Calculated properties

ZrGeO4 (I-4m2)
functional: LDA
unit cell volume (12 atoms): 146.0 Å³
volume per atom: 12.17 Å³